At the r2SCAN level, HfZr3O8 (space group I-42m) shows a mean linear thermal expansion coefficient at 300 K of 12.21 10⁻⁶/K, a mean Grüneisen parameter at 300 K of 2.449, a heat capacity at constant pressure at 300 K of 232.1 J/(mol K) and an entropy at 298.15 K of 230.3 J/(mol K). At the a learned potential, harmonic, on a structure that the potential relaxed and DFT didn't level, trigonal NaSrAsO₄ (space group P31c, #159) shows a ratio of the lowest phonon gap's upper edge to its lower (1 if there is no gap) by a learned potential of 1.17, a zero-point energy by a learned potential of 65.7 meV per atom and a vibrational entropy at 298 K by a learned potential of 163.1 J/(mol K). According to r2SCAN, rhombohedral Ba₂Au₆SiBi (space group R-3m, #166) has an energy above hull of 43 meV/atom, a cohesive energy of 3.72 eV/atom, a states at Fermi level of 0.25 per eV per atom, an unenhanced Sommerfeld coefficient of 5.9 mJ/(mol K²), a density of 11.02 g/cm³ and a formation energy with spin-orbit coupling of -0.547 eV/atom. At the PBEsol+DMFT level, HfMoNb (space group P4/nmm) shows an electronic heat capacity coefficient γ of 8.961 mJ/(mol K²).